tetragonal magnesium hydride (MgH2) (I41/amd) (carriers: holes) was studied in PBEsol, with HSE06's band energies, where its ρ_acoustic/ρ_total for holes, to the nearest 5% equals 25 % and its HSE06 valence-band density-of-states mass equals 1.08 m0.